Calculated properties

Formula  Symmetry  Functional  Result
Ti4Fe3Cu  P4/mmm  DFT-r2SCAN  mean Bader effective charge QB of Ti 1.24 e; mean Bader effective charge QB of Fe -1.28 e; mean Bader effective charge QB of Cu -1.12 e
Cs₃SrAs₂O₆  #164  DFT-r2SCAN  mean Bader effective charge QB of Cs 0.84 e; mean Bader effective charge QB of Sr 1.67 e; mean Bader effective charge QB of As 1.77 e; mean Bader effective charge QB of O -1.29 e
Ba₂LaIn₂Bi₄  #12  r2SCAN+rVV10  mean Bader effective charge QB of Ba 1.29 e; mean Bader effective charge QB of La 1.51 e; mean Bader effective charge QB of In 0.16 e; mean Bader effective charge QB of Bi -1.10 e
EuSiF₆  #166  DFT-r2SCAN  mean Bader effective charge QB of Eu 1.77 e; mean Bader effective charge QB of Si 3.42 e; mean Bader effective charge QB of F -0.86 e
C16H9BCl4F2N2O  P-1  r2SCAN+rVV10  mean Bader effective charge QB of C 0.21 e; mean Bader effective charge QB of H 0.08 e; mean Bader effective charge QB of B 2.43 e; mean Bader effective charge QB of O -1.15 e; mean Bader effective charge QB of N -1.50 e; mean Bader effective charge QB of Cl -0.18 e
Ti2Ta3B6  Cmmm  DFT-r2SCAN  mean Bader effective charge QB of Ti 1.41 e; mean Bader effective charge QB of Ta 1.17 e; mean Bader effective charge QB of B -1.06 e
ScNiCu  #63  DFT-r2SCAN  mean Bader effective charge QB of Sc 1.53 e; mean Bader effective charge QB of Ni -1.04 e; mean Bader effective charge QB of Cu -0.49 e
La₂YPt₉  #166  DFT-r2SCAN  mean Bader effective charge QB of La 1.59 e; mean Bader effective charge QB of Y 1.91 e; mean Bader effective charge QB of Pt -0.56 e
Mg₃InGa₂  #123  DFT-r2SCAN  mean Bader effective charge QB of Mg 1.49 e; mean Bader effective charge QB of In -1.22 e; mean Bader effective charge QB of Ga -1.63 e
NbPd₈  #139  DFT-r2SCAN  mean Bader effective charge QB of Nb 1.61 e; mean Bader effective charge QB of Pd -0.20 e
K4Er(P3O9)2Cl·3H2O  P63/m  DFT-r2SCAN  mean Bader effective charge QB of K 0.89 e; mean Bader effective charge QB of Er 2.35 e; mean Bader effective charge QB of H 0.63 e; mean Bader effective charge QB of P 3.84 e; mean Bader effective charge QB of O -1.52 e; mean Bader effective charge QB of Cl -0.83 e
K₆Hg₃F₁₄  #143  DFT-r2SCAN  mean Bader effective charge QB of K 0.90 e; mean Bader effective charge QB of Hg 1.40 e; mean Bader effective charge QB of F -0.69 e